Calculated properties

## CaPdPb (P-62m), (11-21) surface, ending in Pd over Pb
DFT (r2SCAN) results
work function: 3.89 eV

## Heusler Co2ZrSn (Fm-3m), (110) surface
DFT (r2SCAN) results
work function: 4.12 eV

## monoclinic LaTaO4(100) grown on tetragonal ZnSnP2(110)
r2SCAN+rVV10 with HSE06 band edges results
valence offset (film less substrate): -3.29 eV
conduction offset (film less substrate): -0.00600 eV

## Nb2Ti2La3Ba2O15 (P-3c1, trigonal)
r2SCAN+U results
formation energy: -3.50 eV per atom